Task: estimate the r2SCAN+rVV10 result for Y6Si2TeSe3(11-2) in C2/m (Y6Si2TeSe3 termination above Y6Si2TeSe3).
Answer: azimuthally averaged tensile surface stress 1.2 N/m

Q: What does r2SCAN+rVV10 give for ordered Mg0.5Zn0.5Te(103) in I-42d?
A: The surface energy is 0.6 J/m2.

Task: estimate the r2SCAN shifted to the HSE06 gap result for BaMg3GeN4 in Cm.
Answer: refractive index extrapolated to infinite wavelength 2.28, high-frequency dielectric constant ε∞ 5.18, refractive index at a wavelength of 589 nm 2.40, Δn (long-wavelength limit) 0.017, birefringence at 589 nm 0.043 and E_onset (direct absorption, α = 1/μm) 2.85 eV

Q: What does r2SCAN+rVV10 give for LiZr2Ir2CuSn2 in R3m?
A: The formation enthalpy is -0.7 eV atom⁻¹.

Q: What does r2SCAN give for WNiP2 in P63/mmc?
A: The formation enthalpy is -0.5 eV atom⁻¹.

Q: What does r2SCAN give for SrY3Al8 in R3m (remark: metallic, and in good metals electrons carry most of the heat)?
A: The bulk modulus divided by modulus of rigidity is 1.33, the speed of longitudinal sound waves is 6.33 km/s, the sound velocity vT (shear mode) is 3.88 km/s, the average sound velocity is 4.28 km/s, the T_Debye is 463 K and the lower limit of lattice thermal conductivity is 1.0 W/m-K.

Task: estimate the r2SCAN result for La2Ni4SbP3 in P-4m2 (remark: metallic, and in good metals electrons carry most of the heat).
Answer: bulk modulus divided by modulus of rigidity 2.34, speed of longitudinal sound waves 5.29 km/s, sound velocity vT (shear mode) 2.76 km/s, average sound velocity 3.09 km/s, T_Debye 361 K and lower limit of lattice thermal conductivity 0.93 W/m-K

Task: estimate the r2SCAN result for the (201) surface of SmSbS in P4/nmm.
Answer: surface energy 0.6 J/m2

Q: What does r2SCAN+rVV10 give for Fr4ZnAs2 in R-3m?
A: The splitting of the top two valence bands is 0.28 eV.

Task: estimate the r2SCAN result for ScCo2SiC in Cmcm.
Answer: abs(CQ) for Co 44.6 MHz, highest-frequency Co NQR line 9.49 MHz, electric field gradient Vzz at Si 2.92 ×10²¹ V/m², η of the EFG at Si 0.20, electric field gradient Vzz at C -2.95 ×10²¹ V/m² and η of the EFG at C 0.57

Task: estimate the r2SCAN with HSE06 band edges result for the Cu interstitial in c-BN (optimal growth conditions for forming the defect).
Answer: formation energy ΔEf with the Fermi level at the center of the bandgap 13.93 eV

Task: estimate the r2SCAN result for Sc3C(10-11) in R-3m (a half-occupied layer of Sc termination above Sc and C).
Answer: outward relaxation of surface Sc atoms relative to the slab center -0.41 Å

Q: What does RPBE give for tetragonal KO2 in I4/mmm?
A: The magnetic moment is 0.3 Bohr magnetons per atom.

Task: estimate the r2SCAN result for cubic double perovskite Sr2AlTaO6.
Answer: electron effective mass 0.84 m₀

Task: estimate the r2SCAN result for BaCaSn3 in Cmce (remark: metallic, and in good metals electrons carry most of the heat).
Answer: bulk modulus divided by modulus of rigidity 1.58, speed of longitudinal sound waves 3.41 km/s, sound velocity vT (shear mode) 2.00 km/s, average sound velocity 2.22 km/s, T_Debye 205 K and lower limit of lattice thermal conductivity 0.40 W/m-K

Q: What does r2SCAN give for Sc6CO3N2 in C2/m?
A: The per-atom electron population of the occupied N(2p) states is 4.2 and the N 2p-band center vs. EF (occupied states) is -4.47 eV.